Calculations on wurtzite MgTe [P63mc] with SCAN yield a unit cell volume (4 atoms) of 134.4 Å³.

With r2SCAN+rVV10, we obtain for Sr3Cu2Si4 [No. 189] a unit cell volume of 201.1 Å³ and a number of atoms in the cell of 9.

With r2SCAN, we obtain for Ag7Al [Pmmm] a unit cell volume (Z = 1) of 136.2 Å³.

Calculations on calcium titanium trioxide [No. 38] with PBEsol yield a unit cell volume of 115.3 Å³ and a number of formula units Z of 2.

With r2SCAN, we obtain for La2HfN2Se2 [No. 139] a unit cell volume of 281.8 Å³ and a number of formula units Z of 2.

With PBE, we obtain for In2ScAlN4 [No. 10] a unit cell volume (8 atoms) of 92.48 Å³ and a volume per atom of 11.56 Å³.

Calculations on Ti11Ni4 [P42/mnm] with r2SCAN yield a unit cell volume of 444.0 Å³ and a number of atoms in the cell of 30.

With revPBE, we obtain for Lu2Ni3Si5 [No. 72] a unit cell volume of 597.8 Å³, a number of atoms in the cell of 40 and a volume per atom of 14.94 Å³.

Calculations on Sc2PCl2 [P-3m1] with r2SCAN+rVV10 yield a unit cell volume of 105.9 Å³ and a number of formula units Z of 1.

With r2SCAN, we obtain for Nb3MoCo3 [No. 183] a unit cell volume (Z = 1) of 98.48 Å³.

With r2SCAN+rVV10, we obtain for Bi2ScS4Br [No. 12] a unit cell volume of 382.7 Å³ and a number of formula units Z of 2.

Calculations on Ba2SrUO6 [No. 225] with HSE06 yield a unit cell volume of 702.7 Å³ and a number of formula units Z of 4.